Calculated properties

rev-vdW-DF2 run on CdGeI4 [C2/m] finished: volume of the conventional unit cell = 433.5 Å³, number of atoms in the cell = 12